{"formula": "Ti5TaN6", "sg": "C2/m", "xc": "r²SCAN", "Fermi-level density of states [per eV per atom]": 0.43}
{"formula": "BaGa2H2", "sg": "P-3m1, #164", "xc": "r²SCAN", "Fermi-level density of states [per eV per atom]": 0.038}
{"formula": "Cr3Rh", "sg": "Pm-3n, #223", "xc": "r²SCAN", "Fermi-level density of states [per eV per atom]": 1.04}
{"formula": "SrCa5Mg4", "sg": "P4/mmm", "xc": "r²SCAN", "Fermi-level density of states [per eV per atom]": 0.90}
{"formula": "USiAsO", "sg": "Pmmn, #59", "xc": "r²SCAN", "Fermi-level density of states [per eV per atom]": 0.30}
{"formula": "FeAu8", "sg": "I4/mmm, #139", "xc": "r²SCAN", "Fermi-level density of states [per eV per atom]": 0.40}
{"formula": "Pd8In2Sb", "sg": "C2/m, #12", "xc": "r²SCAN", "Fermi-level density of states [per eV per atom]": 0.42}
{"formula": "ThMgIr4", "sg": "F-43m, #216", "xc": "r²SCAN", "Fermi-level density of states [per eV per atom]": 0.60}
{"formula": "Zr10Si7", "sg": "P-31m, #162", "xc": "r²SCAN", "Fermi-level density of states [per eV per atom]": 0.43}
{"formula": "HfTi2Ir", "sg": "Immm, #71", "xc": "r²SCAN", "Fermi-level density of states [per eV per atom]": 0.70}
{"formula": "Zr2Rh3Ir3", "sg": "Pmmm, #47", "xc": "r²SCAN", "Fermi-level density of states [per eV per atom]": 0.68}
{"formula": "NaEuP2S6", "sg": "P-1, #2", "xc": "r²SCAN", "Fermi-level density of states [per eV per atom]": 0.55}
{"formula": "Ag6InSb", "sg": "P-6m2, #187", "xc": "r²SCAN", "Fermi-level density of states [per eV per atom]": 0.24}
{"formula": "V6WAl2", "sg": "P-31m", "xc": "r²SCAN", "Fermi-level density of states [per eV per atom]": 1.07}
{"formula": "Y10Os2Br15", "sg": "P-1, #2", "xc": "r2SCAN+rVV10", "Fermi-level density of states [per eV per atom]": 0.11}
{"formula": "CaSn3S4", "sg": "Cmmm", "xc": "r²SCAN", "Fermi-level density of states [per eV per atom]": 0.003}